DFT results

Ho2NdCs3Se6 (space group C2/m) | r2SCAN+rVV10 | energy offset between the first and second valence bands 0.00 eV
Ba8Ge2P (space group C2/m) | r²SCAN | average Bader charge of Ba 0.79 e | average Bader charge of Ge -2.15 e | average Bader charge of P -2.03 e
Sc4CTe2S (space group P2/m) | HSE | calculated band gap including spin-orbit coupling 0.00 eV
Y3ZnN (space group Pmmm), lattice fixed to that of MgY3N | r²SCAN (remark: without LO-TO splitting) | ω_max(Γ) 367 1/cm
Sn2TiO4 (110) surface (space group P42/mbc), top layer Sn, then O, from the bulk band edges | HSE | conduction band minimum below the vacuum level 3.0 eV
Al4RhFeY2 (space group Amm2) | r²SCAN | average Bader charge of Y 1.61 e | average Bader charge of Fe -2.49 e | average Bader charge of Rh -3.58 e | average Bader charge of Al 0.71 e
Ag8GaAl4 (space group Amm2) | r²SCAN | CIE 1976 lightness 85 | a* coordinate in CIELAB color space 2 | CIELAB b* -1 | colour coordinate C* (CIELAB) 2
NpCs2O4 (space group I4/mmm) | r2SCAN+rVV10 | maximum local magnetic moment 0.93 Bohr magnetons | magnetization 0.00 T | energy advantage of parallel spin alignment over the best alternative arrangement -13 meV per magnetic atom
Bi3Ba4LiO11 (space group Amm2) | r²SCAN | cell volume per atom 17 A^3/atom
Yb(CH3ON)2(HCO2)3 (space group C2) | r²SCAN | C11 81.6 GPa | C12 32.9 GPa | C13 29.0 GPa | C22 46.0 GPa | C23 26.3 GPa | C33 65.8 GPa
cubic MgS (100)/ferroelectric orthorhombic ZrO2 (100) stack | r2SCAN+rVV10 with HSE06 band edges | E_v(film) - E_v(substrate) 1.82 eV | E_c(film) - E_c(substrate) 0.156 eV
Nd5LiSe8 (space group I-4) | r2SCAN+rVV10 shifted to the HSE06 gap (remark: 4f levels left out) | calculated absorption onset relative to the band gap 0.24 eV | photon energy at which the direct absorption coefficient reaches 10 μm⁻¹ 2.94 eV | direct absorption coefficient at 589 nm 0.00 per μm | ideal solar cell efficiency η (thickness L = 0.5 μm, direct absorption) 13.2 %
Ag3LaS3 (space group R-3) | r²SCAN | first-neighbor distance r(Ag–S) 2.61 Å | first-neighbor distance r(La–S) 2.89 Å
TiBaN2 (space group P4/nmm) | r²SCAN | formation enthalpy -1.5 eV atom⁻¹
Pt2RhNi (space group I4/mmm) | r²SCAN | nickel 3d occupation number per atom 8.7 | band center ε_3d − E_F of occupied Ni states -1.99 eV | rhodium 4d occupation number per atom 8.2 | band center ε_4d − E_F of occupied Rh states -2.82 eV | platinum 5d occupation number per atom 8.9 | band center ε_5d − E_F of occupied Pt states -3.74 eV
InAg2 (010) surface (space group Pnma), 8.4-Å-thick slab | HSE | calculated bandgap energy 0.0 eV
GaNi9Hf2 (space group P4/mmm) | r²SCAN | hafnium 5d occupation number per atom 3.3 | band center ε_5d − E_F of occupied Hf states -3.22 eV | nickel 3d occupation number per atom 8.9 | band center ε_3d − E_F of occupied Ni states -1.98 eV | gallium 4s occupation number per atom 1.3 | band center ε_4s − E_F of occupied Ga states -7.45 eV
Th2GaP (space group Cmcm) | r²SCAN | magnetic moment 0.0 Bohr magnetons per atom
V2AlBaO8 (space group P-3m1) | r²SCAN | V_zz(Ba) -14.2 ×10²¹ V/m² | asymmetry parameter η of the Ba EFG tensor 0.00 | magnitude of C_Q(Ba) 80.9 MHz | highest-frequency Ba NQR line 40.4 MHz | V_zz(Al) -0.29 ×10²¹ V/m² | asymmetry parameter η of the Al EFG tensor 0.00
2D heterostructure HfSSe/ZrS2 | r2SCAN+rVV10 with HSE06 band edges (remark: this method failed a lab check: barrier for holes) | E_v(bottom layer) - E_v(top layer) -0.773 eV
TiO (space group P-6m2) | r2SCAN+U | Re(ε) at 633 nm 19 | Im(ε) at 633 nm 24
ZnNi2Ge (space group P4/mmm) | HSE | formation enthalpy -0.3 eV atom⁻¹
NiK4O4 (space group C2/m), antiferromagnetic order between adjacent (001) planes | r²SCAN | density ρ 2.939 g/cm^3 | avg. NN distance r_NN 2.188 Å
Ni2YSi2 (space group P4/nmm) | r²SCAN | plasma energy 4.99 eV | rms band velocity at the Fermi level 5.31 ×10⁵ m/s | ρ_0 × λ 10.8 ×10⁻¹⁶ Ω m² | ω_p,min 4.08 eV | ω_p,max 5.39 eV | ρλ along the most favorable axis 9.17 ×10⁻¹⁶ Ω m²